At the r2SCAN+rVV10 level, P6_3/mcm Hf5Al3N (10-10) on top of Fd-3m ZnGa2O4 (110) shows a shortest distance across of 2.03 Å and an interface dipole of 0.45 eV.

At the r2SCAN level, Ba5CaMg4 [No. 123] shows a permittivity at 633 nm (ε1) of -2.1 and a permittivity at 633 nm (ε2) of 11.

At the r2SCAN level, GaYZr [No. 139] shows a magnetic moment of 0.00 μB/atom.

According to r2SCAN+rVV10, phosphorene/TiNBr bilayer (remark: unreliable, as it has next to no gap) has a binding energy of 14.29 meV/Å², a spacing of 3.484 Å and an interface dipole of -0.541 eV.

According to r2SCAN+U, CeSiBO5 [P31] has an electrons per atom (filled shells, B 2p) of 1.0, a band centre from the valence band top (filled shells, B 2p) of -8.18 eV, an electrons per atom (filled shells, O 2p) of 5.0 and a band centre from the valence band top (filled shells, O 2p) of -5.10 eV.

According to r2SCAN, Hf5Ru4Ta [No. 123] has a calculated band gap of 0.00 eV.

At the vdW-DF3-opt1 level, cesium magnesium bromide [No. 194] (remark: without LO-TO splitting) shows a highest zone-center phonon of 335 cm-1.

According to HSE06, PbSiSn2 [No. 187] (-3% [0001] uniaxial strain) has a calculated band gap of 0.00 eV.

At the r2SCAN+rVV10 level, NH4ZrF5·H2O [No. 14] shows a mean Bader basin volume (N) of 15.6 Å³, a mean Bader basin volume (H) of 2.2 Å³, a mean Bader basin volume (Zr) of 9.2 Å³, a mean Bader basin volume (O) of 15.7 Å³ and a mean Bader basin volume (F) of 14.5 Å³.

According to r2SCAN, Al6Fe6Y [No. 71] has a field gradient Vzz (Y) of -3.28 ×10²¹ V/m² and a field gradient's asymmetry (Y) of 0.12.

At the r2SCAN level, orthorhombic Pt3Si shows a states at the Fermi level per eV per atom of its element (Pt 5d) of 0.20 and a states at the Fermi level per eV per atom of its element (Si 3p) of 0.15.

According to r2SCAN+rVV10, Mn2PtSe6 [C2/m] has an electrons per atom (filled shells, Mn 3d) of 5.3, a band centre from the valence band top (filled shells, Mn 3d) of -3.68 eV, an electrons per atom (filled shells, Pt 5d) of 8.4, a band centre from the valence band top (filled shells, Pt 5d) of -4.27 eV, an electrons per atom (filled shells, Se 4p) of 4.4 and a band centre from the valence band top (filled shells, Se 4p) of -3.28 eV.

According to r2SCAN+rVV10, Au3NbTe4 [No. 215] has an elastic constant (C11) of 61.2 GPa, an elastic constant (C12) of 19.7 GPa and an elastic constant (C44) of 17.2 GPa.

According to optB88-vdW, Au2BeS4Sn [No. 82] has a formation energy of -0.42 eV/atom.

At the r2SCAN with HSE06 band edges level, a Se self-interstitial (Se(i)) in B3 beryllium selenide shows a zero phonon line (electron capture at charge +1) of 2.92 eV, a relaxation energy (electron capture at charge +1) of 0.27 eV, a mean phonon energy (electron capture at charge +1) of 55 meV, a lower bound on the Huang Rhys factor (electron capture at charge +1) of 4.9, a classical barrier to nonradiative capture (electron capture at charge +1) of 6.39 eV and an emission peak if radiative (electron capture at charge +1) of 2.64 eV.

At the HSE06 level, the (110) face of N4Ti3V2 [No. 12] (11.1 Å thick layer) shows a work function of 3.83 eV.

At the GAM level, chalcopyrite zinc silicon nitride (under biaxial strain of +2% in the (110) plane) shows a calculated smallest direct gap of 3.604 eV.

According to r2SCAN+rVV10, HgGa2Se3S [P1] has a calculated least direct gap of 1.53 eV and a calculated band gap with spin-orbit coupling of 1.45 eV.

According to r2SCAN+rVV10, Cs2HgSnS4 [P21/c] has a magnetic moment of 0.00 μB/atom.

At the r2SCAN+rVV10 level, P2_1/m HfSe3 (101) on top of Pnma Sb2Se3 (100) shows a work of separation of 0.21 J/m², a shortest distance across of 2.83 Å and an interface dipole of 0.28 eV.

According to PBEsol, NiSbSn [No. 166] has a reflectance at 589 nm of 63.38 %, a refractive index at 589 nm of 2.594, an extinction coefficient at 589 nm of 3.927, a refractive index at 193 nm of 0.994 and an extinction coefficient at 193 nm of 2.425.

At the r2SCAN level, GaInSn2 [No. 123] shows a resistivity times mean free path along worst axis of 8.24 ×10⁻¹⁶ Ω m².

According to r2SCAN+rVV10, C6H5AsN2S2 [P-1] has an elastic constant (C11) of 17.2 GPa, an elastic constant (C12) of 10.0 GPa, an elastic constant (C13) of 9.0 GPa, an elastic constant (C22) of 22.0 GPa, an elastic constant (C23) of 8.0 GPa and an elastic constant (C33) of 17.6 GPa.

According to r2SCAN with HSE06 band edges, a film of ZrIr2 on AlGaN2 (0001) (remark: this method failed its lab check) has an electron barrier of 1.00 eV and a hole barrier of 3.19 eV.